DFT results

CoGaU (20-21) surface in P-62m, no. 189 | r²SCAN | E_surf: 1.6 J m-2
Pd8PtSb2 in C2/m, no. 12 | r²SCAN | density of states at the Fermi level with spin-orbit coupling: 0.58 per eV per atom